r2SCAN predicts that La2PtGe3 (Fmmm) has a density of states at the Fermi level with spin-orbit coupling of 0.52 per eV per atom.

r2SCAN's bands fitted to HSE06's (with spin-orbit coupling) predicts that HgIn2S4 (Fd-3m) has a HSE06+SOC band gap of the bands used of 1.50 eV.

r2SCAN gives Y2PtSe (R-3m) a reflectance at a wavelength of 450 nm of 21 %, a reflectance at a wavelength of 550 nm of 24 %, a reflectance at a wavelength of 633 nm of 38 % and a reflectance at a wavelength of 650 nm of 40 %.

r2SCAN+rVV10 predicts that the (001) face of Mo2IrNiGe2 (P-4m2) (6.3 Å film) has a mean density of states in a window of roughly ±0.2 eV centred on E_F of 0.592 states/eV per atom, a spin polarization P close to the Fermi level of 34.76 % and a largest single-site spin moment (m_max) of 0.959 Bohr magnetons.

r2SCAN gives L21 MnNi2Sb a single-crystal elastic constant C12 of 145.4 GPa, a single-crystal elastic constant C44 of 78.50 GPa, a largest single-site spin moment (m_max) of 3.901 Bohr magnetons and a VRH Poisson's ratio of 0.405.

r2SCAN gives SrMgNi2In4 (Amm2) a N_4d(E_F) of Sr in states/(eV·Sr atom) of 0.31, a N_3d(E_F) of Ni in states/(eV·Ni atom) of 0.44, a N_5s(E_F) of In in states/(eV·In atom) of 0.045 and a N_5p(E_F) of In in states/(eV·In atom) of 0.35.

r2SCAN gives Y2Ni2Al (Immm) a mean Bader effective charge Q_B of Y of 1.51 e, a mean Bader effective charge Q_B of Ni of -1.64 e and a mean Bader effective charge Q_B of Al of 0.25 e.

HSE06 gives Mg on Al's site next to a vacancy of Al in wurtzite AlN (P63mc) (remark: Mg_Al–v_Al(+2) can rearrange into a lower defect; the host may rearrange around Mg_Al–v_Al(+2); Mg_Al–v_Al can rearrange into a lower defect; shallow levels aren't counted) a most positive stable charge state of 2 e.